Simulation summary

We ran r2SCAN on the titanium silicide Ti₂Si (P6₃/mmc) (remark: the magnetic order is undecided) and found that its total spin moment per formula unit is 0.00 μB.
When AgC₄N₃ (C2/c) is calculated with r2SCAN+rVV10, the magnetic moment per formula unit is 0.00 μB.
When NbMnAuSnSi (Pmc21) is calculated with r2SCAN, the magnetic moment is 2.27 μB/formula unit.
When the chromium tin fluoride CrSnF₇ (P2₁) is calculated with r2SCAN+U+rVV10 (remark: the magnetic order is undecided), the magnetic moment is 3.00 μB/formula unit.
When the Cs-K-Ba compound CsK₄Ba (P3̄m1) is calculated with r2SCAN, the total magnetization is 0.00 μB per formula unit.
When the tantalum niobium selenide TaNbSe₄ (P6̄m2) is calculated with r2SCAN+rVV10, the net magnetic moment is 1.67 μB/formula unit.
We ran r2SCAN on the Y-Au-In compound Y₂Au₅In (P4/mmm) and found that its net moment is 0.00 μB/formula unit.
We ran r2SCAN on MnNi2 (I41/amd) (remark: the magnetic order is undecided) and found that its total magnetic moment per formula unit is 4.88 μB.
We ran PBE+U on NiLiAs₂O₇ (P2₁) (remark: another spin order may be lower) and found that its magnetic moment per formula unit is 1.00 μB.
We ran HSE06 on Sr2CoZnO2Te2 (P3m1) (remark: another spin order may be lower) and found that its magnetic moment is 3.00 μB/formula unit.
We ran r2SCAN on the V-Ag-In compound VAg₆In (P4/mmm) (remark: not the ground state) and found that its total magnetic moment is 3.30 μB per formula unit.
We ran r2SCAN on YBS₃ (Pna2₁) and found that its total magnetic moment per formula unit is 0.00 μB.
We ran r2SCAN on the silver magnesium zinc fluoride AgMgZnF₇ (P1) and found that its total magnetic moment per formula unit is 0.00 μB.
When Mg2RhAg (Fm-3m) is calculated with PBE, the total spin moment per formula unit is 0.00 μB.
We ran r2SCAN on SrMnPb2 (I4/mmm) (remark: not the ground state) and found that its magnetic moment is 4.05 μB/formula unit.
We ran r2SCAN on the radium germanide Ra₂Ge (Fm3̄m) and found that its magnetic moment per formula unit is 0.00 μB.